First-principles data

[isotropic Eliashberg theory in r2SCAN] Ga8Ag3Mg3 (space group Immm, no. 71): superconducting temperature by isotropic Eliashberg theory in r2SCAN = 0.2 K